Calculated properties

| crystal | symmetry | case | method | remark | lattice thermal conductivity κL of an individual 100 nm crystallite along the a axis [W/(m·K)] | phonon thermal conductivity in the b direction inside one 100 nm grain [W/(m·K)] | single-grain lattice thermal conductivity κl (c axis, 100 nm grain) [W/(m·K)] |
|---|---|---|---|---|---|---|---|
| SrGeSeO6 | P312, #149 | 600 K | DFT (r2SCAN) | - | 5.3 | 5.3 | 2.4 |
| yttrium aluminum oxide (YAlO3) | R-3c, #167 | 300 K | DFT (r2SCAN) | - | 3.5 | 3.5 | 4.4 |
| neodymium tantalum oxide (NdTaO4) | C2/c, #15 | 300 K | DFT (r2SCAN) | - | 3.7 | 2.6 | 3.9 |
| Ca2Ba2SbAsO | I4mm, #107 | 600 K | r2SCAN+rVV10 | - | 1.5 | 1.5 | 0.52 |
| potassium palladium oxide (KPd2O3) | R-3m, #166 | 600 K | DFT (r2SCAN) | - | 4.4 | 4.4 | 1.0 |
| aragonite-type SrCO3 | - | 300 K | DFT (r2SCAN) | - | 2.7 | 3.0 | 2.8 |
| Er3GaS6 | Cmc21 | at 600 K | DFT (r2SCAN) | - | 1.3 | 1.1 | 1.4 |
| nickel chromium sulfide (NiCr5S8) | P2/m, #10 | 300 K | DFT (r2SCAN) | metallic, and in good metals electrons carry most of the heat; the lattice part leaves out scattering by electrons, so may be too high | 3.3 | 5.3 | 2.4 |
| LaSbO4 | C2/c, #15 | 600 K | DFT (r2SCAN) | - | 3.4 | 2.5 | 3.4 |
| ThOS | P4/nmm, #129 | 300 K | DFT (r2SCAN) | - | 7.4 | 7.4 | 3.5 |
| Ca3AsP | P21/c, #14 | 300 K | r2SCAN+rVV10 | - | 1.8 | 1.5 | 2.0 |
| barium thulium sulfide (BaTm2S4) | Pnma, #62 | 300 K | r2SCAN+rVV10 | - | 1.8 | 3.9 | 1.8 |
| ZrHfSeS5 | Pm, #6 | 300 K | r2SCAN+rVV10 | - | 5.3 | 9.5 | 0.65 |
| rhenium gallium silicide (ReGaSi) | P4/nmm, #129 | 300 K | DFT (r2SCAN) | - | 12 | 12 | 6.6 |
| sodium phosphide (Na4P3) | Cmcm, #63 | 300 K | DFT (r2SCAN) | metallic, and in good metals electrons carry most of the heat; the lattice part leaves out scattering by electrons, so may be too high | 1.6 | 1.1 | 1.1 |
| sodium tantalum oxide (NaTa3O8) | Ibam, #72 | 300 K | DFT (r2SCAN) | - | 3.4 | 2.5 | 2.3 |
| NbSiO4 | I41/amd, #141 | 300 K | DFT (r2SCAN) | - | 11 | 11 | 17 |
| copper chromium hafnium sulfide (CuCrHfS4) | Imma, #74 | 600 K | DFT (r2SCAN) | - | 2.2 | 2.2 | 1.4 |
| defect chalcopyrite ZnGa2Te4 | I-4 | at 300 K | r2SCAN+rVV10 | - | 2.9 | 2.9 | 3.2 |
| La2Te2S | Cmc21, #36 | 600 K | r2SCAN+rVV10 | - | 0.95 | 0.58 | 0.75 |
| calcium lanthanum ruthenium oxide (Ca2LaRuO6) | P-1, #2 | 300 K | DFT (r2SCAN) | - | 1.9 | 1.9 | 2.2 |
| lanthanum magnesium zinc phosphide (LaMg2ZnP3) | P63/mmc, #194 | 300 K | DFT (r2SCAN) | - | 6.6 | 6.6 | 1.6 |
| ZrCuSiAs-type ZnLaAsO | - | 300 K | DFT (r2SCAN) | - | 5.6 | 5.6 | 1.6 |
| AgSb5O13 | Cmcm | at 300 K | DFT (r2SCAN) | - | 3.6 | 2.7 | 1.8 |
| defect chalcopyrite Al2CdTe4 | I-4, #82 | 300 K | r2SCAN+rVV10 | - | 1.9 | 1.9 | 2.0 |
| nickel vanadium oxide (NiVO4) | C2/m, #12 | 600 K | r2SCAN+U | - | 4.1 | 4.8 | 2.3 |
| iron tantalum oxide (FeTaO4) | Pbcn, #60 | 600 K | r2SCAN+U | - | 2.6 | 2.9 | 3.1 |
| α-Zn2SiO4 | - | 600 K | DFT (r2SCAN) | - | 1.9 | 1.9 | 3.0 |
| ilmenite BiNaO3 | - | 300 K | DFT (r2SCAN) | - | 4.3 | 4.3 | 1.6 |
| PbFCl-type CaHCl | P4/nmm, #129 | 600 K | DFT (r2SCAN) | - | 2.6 | 2.6 | 1.5 |
| Li2TeO3 | C2/c, #15 | 300 K | r2SCAN+rVV10 | - | 6.1 | 5.5 | 1.5 |
| PdBaTeO6 | P312, #149 | 600 K | DFT (r2SCAN) | - | 4.2 | 4.2 | 1.7 |